DFT results

Cd₂(AsO₄)F (C2/c, No. 15) by r²SCAN => conventional cell volume 909.4 Å³, number of atoms in the cell 64
beta-quartz GeO2 (P6222) by GGA-PBEsol => volume of the unit cell (Z = 3) 148.0 Å³